DFT results

RuPtAgAl (space group F-43m) by DFT (LDA) → magnetic moment 0.25 μB per formula unit